Q: What does r²SCAN give for La12AlSi5 [Immm]?
A: The DOS at EF is 0.78 per eV per atom.

Q: What does r²SCAN give for Y6Pd2Ag [Immm]?
A: The DOS at EF is 0.95 per eV per atom.

Q: What does r²SCAN give for YSc2MgN [P4/mmm]?
A: The DOS at EF is 0.74 per eV per atom.

Q: What does r²SCAN give for FeNi2Pd5 [Pbam]?
A: The DOS at EF is 0.62 per eV per atom.

Q: What does r²SCAN give for Sc4CoCu2 [Cmmm]?
A: The DOS at EF is 0.49 per eV per atom.

Q: What does r²SCAN+rVV10 give for In6GaBi2 [C2/m]?
A: The DOS at EF is 0.44 per eV per atom.

Q: What does r²SCAN give for PtAuIn [Pmc2_1]?
A: The DOS at EF is 0.29 per eV per atom.

Q: What does r²SCAN+rVV10 give for Y3ZnTe2 [Immm]?
A: The DOS at EF is 0.49 per eV per atom.

Q: What does r²SCAN+rVV10 give for RhIrSb6 [C2/m]?
A: The DOS at EF is 0.001 per eV per atom.

Task: estimate the r²SCAN result for SrAuGa3 [Cmcm].
Answer: DOS at EF 0.32 per eV per atom

Q: What does r²SCAN give for Mg2FeCo3 [R-3m]?
A: The DOS at EF is 0.57 per eV per atom.

Q: What does r²SCAN give for Y5Mn2Bi [I4/mcm]?
A: The DOS at EF is 0.80 per eV per atom.

Q: What does r²SCAN give for V7Ni [I4/mmm]?
A: The DOS at EF is 0.85 per eV per atom.

Task: estimate the r²SCAN result for Sc2Pt4GaAl [Amm2].
Answer: DOS at EF 0.50 per eV per atom

Task: estimate the r²SCAN+rVV10 result for Hg2PaCl5 [I4/mmm].
Answer: DOS at EF 0.65 per eV per atom

Task: estimate the r²SCAN result for SmCoSi2 [Cmcm].
Answer: DOS at EF 0.46 per eV per atom

Q: What does r²SCAN give for SrRhIrSi2 [I-4m2]?
A: The DOS at EF is 0.24 per eV per atom.

Task: estimate the r²SCAN result for Ti3V3Pt2 [R32].
Answer: DOS at EF 0.68 per eV per atom

Q: What does r²SCAN+rVV10 give for Y4AsTeSe2 [P2/m]?
A: The DOS at EF is 0.38 per eV per atom.

Q: What does r²SCAN give for Sc2Mg3Zr2 [Cmmm]?
A: The DOS at EF is 0.72 per eV per atom.

Task: estimate the r²SCAN result for Fe5IrPt2 [I4/mmm].
Answer: DOS at EF 0.76 per eV per atom

Task: estimate the r²SCAN result for Ba5PdAg2O [Cmc2_1].
Answer: DOS at EF 0.48 per eV per atom

Q: What does r²SCAN give for Hf2Au2In [P4_2/mnm]?
A: The DOS at EF is 0.37 per eV per atom.